DFT results

Crystal, Space group, Case, Method, Result, experimental value
CrFe₃, "Pm-3n, no. 223", -, DFT-r2SCAN, plasma frequency 3.46 eV; rms Fermi velocity 3.29 ×10⁵ m/s; resistivity times mean free path 15.0 ×10⁻¹⁶ Ω m²; spin polarisation of current 18 %, -
PbGeO3, Pm-3m, -, DFT-r2SCAN, energy above hull 177 meV/atom; cohesive energy 4.51 eV/atom; density 9.61 g/cm³; formation energy with spin-orbit coupling -1.400 eV/atom, PbGeO3 (phase not stated): density 6.54 g/cm³ (single crystal)
In₃Ga₄P₆As, "R3m, no. 160", (0001)-plane biaxial strain: +1.5%, DFT-PBEsol, lowest optical phonon at the zone centre (negative if imaginary) 34.51 cm⁻¹, -
Zr₃TaZn₈, "R3m, no. 160", -, DFT-r2SCAN, calculated band gap with spin-orbit coupling 0.00 eV, -